Simulation summary

compound; space group; theory; result
La3NiAl3Ge2; No. 189; DFT-r2SCAN; "log moment slope with log volume 4.18; hydrostatic bulk modulus 72.6 GPa"
chalcopyrite-type silver iron sulfide; -; DFT-r2SCAN; "highest phonon frequency 395 cm-1; highest longitudinal phonon frequency at gamma 395 cm-1; mean phonon frequency 190 cm-1; Debye temperature of the mean phonon frequency 365 K; widest phonon gap 33 cm-1; zero point energy 35.4 meV/atom"
Rb3Sr2NpTe6; No. 12; r2SCAN+rVV10; calculated least direct gap 0.42 eV
Y4GaSnN; No. 63; DFT-r2SCAN; resistivity times mean free path along worst axis 177 ×10⁻¹⁶ Ω m²